cadmium selenide in R3m, No. 160
functional: MS-B86bl
volume of the unit cell (hexagonal axes, Z = 12): 708.2 Å³

Zn₆HgS₆Se in R3m, No. 160
functional: HSE06
cell volume V (hexagonal axes, Z = 3): 890.2 Å³
volume per atom: 21.19 Å³

Hf₃TiNi₂Si₄ in Cm, No. 8
functional: r2SCAN
unit-cell volume: 300.8 Å³
number of atoms in the cell: 20

CrGaGe in P4/nmm, No. 129
functional: r2SCAN
cell volume V: 95.94 Å³
number of formula units Z: 2
volume per atom: 15.99 Å³

Pd₂CoNi in P3m1, No. 156
functional: PBEsol
volume of the conventional unit cell (4 atoms): 51.03 Å³

lutetium phosphate in P4/nbm, No. 125
functional: MACE-MPA-0 (machine-learned potential)
unit cell volume (Z = 2): 127.2 Å³

LiAg₇Hg₃Sn₄TcTe₈Se₈ in P1, No. 1
functional: r2SCAN+rVV10
unit cell volume (32 atoms): 958.4 Å³

Ta₃W₃N₄ in P4mm, No. 99
functional: PET-OMat-S (machine-learned potential)
unit cell volume (Z = 1): 118.8 Å³

ZrMnGe in I4/mmm
functional: r2SCAN
cell volume (12 atoms): 210.6 Å³
volume per atom: 17.55 Å³

AgCuHgSiS₄ in Pc, No. 7
functional: r2SCAN
unit cell volume: 331.7 Å³
number of formula units Z: 2

orthorhombic LuFeO3 in Pnma
functional: RPBE
cell volume V: 230.0 Å³
number of formula units Z: 4
volume per atom: 11.50 Å³

Rh₃Sn₂Bi in P-62m, No. 189
functional: r2SCAN
conventional cell volume (Z = 2): 243.1 Å³

Ta₄FeCo₃Ge₄ in P-43m, No. 215
functional: r2SCAN
conventional cell volume: 183.5 Å³
number of atoms in the cell: 12

arsenic monosulfide in C2/c, No. 15
functional: rev-vdW-DF2
remark: doubtful: it relaxed to a cell whose proportions differ from the given one's by over 8%
unit cell volume (32 atoms): 783.1 Å³
volume per atom: 24.47 Å³

LuO₂ in P-1, No. 2
functional: HSEsol
cell volume V: 111.4 Å³
number of formula units Z: 3

Nb₃RuN₄ in P-3m1, No. 164
functional: PBEsol
unit cell volume (Z = 1): 83.14 Å³
volume per atom: 10.39 Å³

NbRhAl₅ in P4/mmm, No. 123
functional: PBEsol
volume of the conventional unit cell (7 atoms): 111.9 Å³
volume per atom: 15.98 Å³

Cd4SSeTe2 in R3m
functional: rev-vdW-DF2
unit cell volume (hexagonal axes): 767.7 Å³
number of formula units Z: 3

V₈N in P4₂/mnm, No. 136
functional: r2SCAN
cell volume (18 atoms): 222.9 Å³

NiCu₃Al₃ in R3m, No. 160
functional: PBEsol
unit-cell volume (hexagonal axes): 269.2 Å³
number of formula units Z: 3
volume per atom: 12.82 Å³

MgAl₂Si₁₀O₂₄ in Cm, No. 8
functional: r2SCAN
volume of the unit cell (74 atoms): 1550 Å³

A15 Nb₃Ir
functional: BLYP
cell volume V: 143.2 Å³
number of atoms in the cell: 8

PtPdSi2 in Pmc21
functional: PBEsol
cell volume (8 atoms): 117.7 Å³
volume per atom: 14.72 Å³

RuAl₃ in P6₃/mmc, No. 194
functional: HSE06
volume of the unit cell (Z = 2): 120.9 Å³

Cs6AuSbPo in Imm2
functional: r2SCAN+rVV10
conventional cell volume (18 atoms): 1032 Å³

Hg(NO₃)₂ in P-3, No. 147
functional: r2SCAN+D4
unit cell volume (9 atoms): 112.3 Å³

La₂InTe in Cmcm, No. 63
functional: PBEsol
unit cell volume (Z = 4): 516.5 Å³

RuPdSb in F-43m
functional: r2SCAN+SOC
volume of the conventional unit cell: 222.0 Å³
number of atoms in the cell: 12

Ag2MnSi in Fm-3m
functional: r2SCAN
conventional cell volume: 257.6 Å³
number of formula units Z: 4

barium chloride in P-3m1, No. 164
functional: PET-MAD-S 1.6+D3(BJ) (machine-learned potential)
unit cell volume: 105.0 Å³
number of atoms in the cell: 3
volume per atom: 35.00 Å³

Nb₄Mo₁₀P₇S₁₄ in P-6, No. 174
functional: r2SCAN+rVV10
conventional cell volume: 1191 Å³
number of atoms in the cell: 70
volume per atom: 17.02 Å³

MgCd₃Se₄ in P-43m, No. 215
functional: PBE
unit cell volume (8 atoms): 232.4 Å³
volume per atom: 29.05 Å³